Calculated properties

Ta5Nb [Cmmm, no. 65] by r²SCAN => electron occupation of the 5d subshell per tantalum atom 4.0, occupied Ta 5d band centre relative to EF -1.71 eV, electron occupation of the 4d subshell per niobium atom 4.4, occupied Nb 4d band centre relative to EF -1.68 eV
SrPt3 [R-3m, no. 166], neutral Sr vacancy (V_Sr) (16-fold site), 36 atoms per supercell by HSE => D(E) averaged from about 0.4 eV below to about 0.4 eV above EF 0.426 states/eV per atom